{"formula": "monoclinic CoSn3", "sg": "P21/m", "xc": "r2SCAN", "calculated density [g cm⁻³]": 7.83}
{"formula": "monoclinic Co15CuB16", "sg": "Pm", "xc": "r2SCAN", "calculated density [g cm⁻³]": 7.62, "crystal binding energy relative to isolated atoms [eV/atom]": 5.68, "N(EF) [per eV per atom]": 0.215}
{"formula": "triclinic NbPTe3Se", "sg": "P-1", "xc": "r2SCAN+rVV10", "calculated density [g cm⁻³]": 6.02, "E_hull (compound itself excluded from the hull) [meV atom⁻¹]": 112, "crystal binding energy relative to isolated atoms [eV/atom]": 3.76, "N(EF) [per eV per atom]": 0.28}
{"formula": "non-crystalline Ge14Sb9Te71Se6", "xc": "r2SCAN+rVV10", "remark": "a learned potential made the glass", "mass density (ρ) [g cm⁻³]": 5.495, "elastic modulus [GPa]": 19.081, "CN_avg": 2.497, "mean bond length [Å]": 2.740, "per-atom formation energy [eV/atom]": 0.044}
{"formula": "tetragonal Fe4Zn5", "sg": "I4/mmm", "xc": "r2SCAN", "calculated density [g cm⁻³]": 7.92, "E_hull (compound itself excluded from the hull) [meV atom⁻¹]": 13, "crystal binding energy relative to isolated atoms [eV/atom]": 2.90, "N(EF) [per eV per atom]": 0.40}
{"formula": "tetragonal Ca3Ni4B4N3", "sg": "I4/mmm", "xc": "r2SCAN", "calculated density [g cm⁻³]": 4.69, "E_hull (compound itself excluded from the hull) [meV atom⁻¹]": 16, "crystal binding energy relative to isolated atoms [eV/atom]": 5.45, "N(EF) [per eV per atom]": 0.33}
{"formula": "Cu9Cd3SnAs3S13", "sg": "R3", "xc": "r2SCAN", "calculated density [g cm⁻³]": 4.83, "E_hull (compound itself excluded from the hull) [meV atom⁻¹]": 49, "crystal binding energy relative to isolated atoms [eV/atom]": 3.43}
{"formula": "a-Ni55Zr32Nb13", "xc": "r2SCAN", "remark": "a learned potential made the glass", "mass density (ρ) [g cm⁻³]": 7.999, "per-atom formation energy [eV/atom]": -0.265}